First-principles data

compound	symmetry	method	V/N [Å3/atom]
Sr7Ag24BeF48	Cm	r²SCAN	17